[hybrid DFT (HSE06)] monoclinic zirconia, Zr-site Al adjacent to O-site Cl: E_b for E_F = E_v + E_g/2 (energy released on pairing) = 1.77 eV, E_b for n-type limit, E_F = E_c (energy released on pairing) = 1.44 eV, E_b for neutral defects (energy released on pairing) = 5.71 eV